First-principles data

compound & space group & functional & electron effective mass [m0] \\
\hline
AuScF$_{4}$ & P4/mmm, #123 & r2SCAN & 0.63 \\
C20H18FeO & P21 & r2SCAN+rVV10 & 6.30 \\
ordered Mg$_{0.75}$Cd$_{0.25}$O & P3m1, #156 & rMS-RPBEl & 0.35 \\
Sc$_{2}$ErK$_{3}$Te$_{6}$ & C2/m, #12 & r2SCAN+rVV10 & 0.65 \\